We ran r2SCAN on the (131) facet of lanthanum nickel silicide LaNiSi2 (Cmcm) and found that its adsorption energy of whole CH4 in r2SCAN is -0.22 eV.